First-principles data

We ran HSE06 hybrid DFT on alphaII-vanadyl phosphate and found that its calculated smallest direct band-gap energy E$_{g}$,dir is 3.72 eV.
We ran HSE06 hybrid DFT on Zr$_{5}$O$_{2}$N$_{4}$I$_{4}$ (P$\bar{3}$m1) and found that its calculated smallest direct band-gap energy E$_{g}$,dir is 2.72 eV and its calculated E$_{gap}$ with SO coupling is 1.04 eV.